First-principles data

- MnSc2O2I4 in P-4m2, no. 115: r²SCAN+rVV10 volume of the conventional unit cell 228.6 Å³, number of atoms in the cell 9, volume per atom 25.40 Å³
- ZrICl in Cm, no. 8: rVV10 volume of the conventional unit cell 347.3 Å³, number of atoms in the cell 12
- TbAu2In in Fm-3m: DFT-r2SCAN volume of the conventional unit cell 336.2 Å³, number of formula units Z 4
- ordered Sc0.5Al0.5N in P3m1, no. 156: SevenNet-0 (machine-learned potential) volume of the conventional unit cell (4 atoms) 50.10 Å³, volume per atom 12.53 Å³
- tetragonal Cu3SnS4: DFT-r2SCAN volume of the conventional unit cell 307.0 Å³, number of atoms in the cell 16, volume per atom 19.19 Å³
- Ba3Sc2AmO9 in P-3m1, no. 164: DFT-r2SCAN volume of the conventional unit cell (Z = 1) 221.4 Å³
- Ta3RuVN5 in P3m1, no. 156: MACE-MPA-0 (machine-learned potential) volume of the conventional unit cell (Z = 1) 104.4 Å³, volume per atom 10.44 Å³
- Ta2WN3 in Cm, no. 8: DFT-PBEsol volume of the conventional unit cell 125.1 Å³, number of formula units Z 2, volume per atom 10.42 Å³
- Na20Ag4Ge8PoSe27 in P1, no. 1: HSEsol volume of the conventional unit cell (60 atoms) 1532 Å³
- YInN2 in Cmmm: PET-OMat-S (machine-learned potential) volume of the conventional unit cell (Z = 8) 445.5 Å³
- Ag2HgI4 in P21, no. 4: DFT-r2SCAN volume of the conventional unit cell (14 atoms) 533.4 Å³
- AgAsS2 in Cc, no. 9: DFT-r2SCAN volume of the conventional unit cell 341.4 Å³, number of formula units Z 4, volume per atom 21.34 Å³
- AgTlO2 in C2/m, no. 12: r²SCAN+D4 volume of the conventional unit cell 128.9 Å³, number of atoms in the cell 8
- Cs3RbPd2Se4 in Cm, no. 8: DFT-PBEsol volume of the conventional unit cell 611.5 Å³, number of formula units Z 2
- Na4CaCS in P-6m2, no. 187: CHGNet 0.3.0 (machine-learned potential) (remark: doubtful: it relaxed to a cell whose proportions differ from the given one's by over 8%) volume of the conventional unit cell 160.5 Å³, number of atoms in the cell 7
- B1 MgS: DFT-PBE volume of the conventional unit cell 142.6 Å³, number of formula units Z 4